With r2SCAN+rVV10, we obtain for Tl2CdGeSe4 (I-42m) a formation energy of -0.53 eV per atom.
With r2SCAN+U, we obtain for FeVO₄·H₂O (P1̄) a formation energy of -1.75 eV per atom.